Calculated properties

- ZrPtSe₄ (C2/m, monoclinic): rVV10 unit cell volume 594.6 Å³, number of formula units Z 4
- AgAu₃Ga₄O₈ (R-3m, rhombohedral): HSE unit cell volume (hexagonal axes) 578.4 Å³, number of atoms in the cell 48, volume per atom 12.05 Å³
- Rb₃BrI₂ (P-3m1, trigonal): GGA-PBE unit cell volume 295.6 Å³, number of atoms in the cell 6
- Fe₂PtNi₉ (Cmmm, orthorhombic): EAM (force field) unit cell volume 266.6 Å³, number of atoms in the cell 24
- MoW₂S₄Se₂ (P-3m1, trigonal): rev-vdW-DF2 unit cell volume (9 atoms) 167.7 Å³
- Co₂C (Pnnm, orthorhombic): LAK unit cell volume 55.36 Å³, number of atoms in the cell 6, volume per atom 9.227 Å³
- PtNiGeSi (P4mm, tetragonal): r2SCAN+rVV10 unit cell volume (Z = 1) 55.04 Å³
- Ge₃SSeTe (Cm, monoclinic): PW91 unit cell volume 299.9 Å³, number of formula units Z 2